DFT results

With r2SCAN+SOC, we obtain for NbVC in I-42d a volume of the conventional unit cell of 304.8 Å³, a number of atoms in the cell of 24 and a volume per atom of 12.70 Å³.